Simulation summary

[DFT-PBEsol] TiO2 in No. 141: volume of the unit cell (Z = 4) = 291.1 Å³
[SevenNet-0 (machine-learned potential)] ZnSiN2 in R3m: volume of the unit cell (hexagonal axes) = 129.8 Å³, number of formula units Z = 3
[DFT-PBEsol] zinc-blende HfC (remark: doubtful): volume of the unit cell (Z = 4) = 125.7 Å³
[MACE-MPA-0 (machine-learned potential)] NbHf3C4 in No. 221: volume of the unit cell = 98.18 Å³, number of formula units Z = 1